DFT results

crystal & space group & method & remark & magnetic moment [μB/formula unit] \\
\hline
intermetallic MgRu2 & Fd-3m, cubic & DFT-PBE & another spin order may be lower & 0.83 \\
Cs2TlInTe4 & I-42m & r2SCAN+rVV10 & - & 0.00 \\